{"formula": "tetragonal VNbMo6", "sg": "#123", "xc": "r²SCAN", "density of states within about 0.2 eV of the Fermi level [states/eV per atom]": 0.484}
{"formula": "tetragonal Y2CoAl (110)", "sg": "#123", "case": "9.6 Å thick layer", "xc": "WC", "density of states within about 0.2 eV of the Fermi level [states/eV per atom]": 0.952, "spin polarisation near the Fermi level [%]": -11.60, "largest spin moment on one atom [μB]": 0.850}
{"formula": "hexagonal HgTe", "sg": "#194", "case": "at 1 gigapascals", "xc": "optPBE-vdW", "density of states within about 0.2 eV of the Fermi level [states/eV per atom]": 0.618}
{"formula": "hexagonal SrMgGa4", "sg": "#191", "xc": "DFT-LDA", "density of states within about 0.2 eV of the Fermi level [states/eV per atom]": 0.452}
{"formula": "trigonal Pt3CuAl2", "sg": "#156", "xc": "LDA (VWN)", "density of states within about 0.2 eV of the Fermi level [states/eV per atom]": 0.478}
{"formula": "hexagonal MgScPt (10-10)", "sg": "#189", "case": "18.4 Å thick layer", "xc": "HSE03", "density of states within about 0.2 eV of the Fermi level [states/eV per atom]": 0.597}
{"formula": "orthorhombic BaAg2MnSe4", "sg": "#23", "xc": "MS1", "density of states within about 0.2 eV of the Fermi level [states/eV per atom]": 0.329, "spin polarisation near the Fermi level [%]": 65.23, "largest spin moment on one atom [μB]": 3.496}
{"formula": "orthorhombic Ti2CuAl5", "sg": "#65", "xc": "mBEEF", "density of states within about 0.2 eV of the Fermi level [states/eV per atom]": 0.324}